Computed values

Li5NiN3 in Cm
functional: r2SCAN
unit-cell volume (18 atoms): 170.8 Å³

InGa3Al2P6 in Cm
functional: PBEsol
unit-cell volume (Z = 2): 505.3 Å³

MgHg3S3Se in Pm
functional: SevenNet-0 (machine-learned potential)
unit-cell volume: 216.0 Å³
number of formula units Z: 1

Sc2Se in Pnma
functional: r2SCAN
unit-cell volume (Z = 12): 739.8 Å³

In4AsN3 in P-43m
functional: LDA
unit-cell volume: 143.2 Å³
number of formula units Z: 1

RbTl4AgO2S in P4/mmm
functional: r2SCAN
unit-cell volume: 258.7 Å³
number of atoms in the cell: 9

NaFe2O2N in P21
functional: HSE06
unit-cell volume (12 atoms): 154.9 Å³

La2ZrRh4As3 in P-4m2
functional: r2SCAN
unit-cell volume (Z = 1): 191.6 Å³

Hf2Zr2O in P-3m1
functional: r2SCAN-L
unit-cell volume: 93.49 Å³
number of formula units Z: 1

AuCu2Zn in P4/mmm
functional: PBEsol
unit-cell volume (Z = 1): 53.21 Å³

NiAs-type MgS in P63/mmc
functional: HSEsol
unit-cell volume: 69.24 Å³
number of formula units Z: 2
volume per atom: 17.31 Å³

CuIn in P63/mmc
functional: r2SCAN+rVV10
unit-cell volume: 73.28 Å³
number of formula units Z: 2
volume per atom: 18.32 Å³

N-phase sodium niobium oxide
functional: SevenNet-0 (machine-learned potential)
unit-cell volume (hexagonal axes, Z = 6): 377.3 Å³

ZrRu6Si5 in Cmmm
functional: PET-OMat-S (machine-learned potential)
unit-cell volume: 322.2 Å³
number of formula units Z: 2
volume per atom: 13.43 Å³

ThFe2SiP in P4/mmm
functional: r2SCAN
unit-cell volume: 155.6 Å³
number of formula units Z: 2

ScZr5 in P-62m
functional: LAK
unit-cell volume: 149.4 Å³
number of formula units Z: 1
volume per atom: 24.89 Å³

HgSnN2 in I-42d
functional: MACE-MPA-0 (machine-learned potential)
unit-cell volume: 267.4 Å³
number of formula units Z: 4

Ag2SiO3 in P21/c
functional: PBEsol
unit-cell volume (Z = 4): 325.3 Å³

TaZr2Ge6 in C222
functional: PBEsol
unit-cell volume (18 atoms): 305.1 Å³

Fe2HfF8 in I-42m
functional: r2SCAN+U
unit-cell volume: 259.8 Å³
number of atoms in the cell: 22

Sc2HfN3 in I4/mmm
functional: r2SCAN
unit-cell volume (Z = 2): 136.8 Å³

anticotunnite rubidium sulphide
functional: r2SCAN+rVV10
unit-cell volume (12 atoms): 409.0 Å³

La2H4Br in R-3m
functional: r2SCAN+rVV10
unit-cell volume (hexagonal axes, Z = 3): 334.1 Å³

Pb2ZrTiO6 in P4mm
functional: LDA
unit-cell volume (10 atoms): 131.6 Å³
volume per atom: 13.16 Å³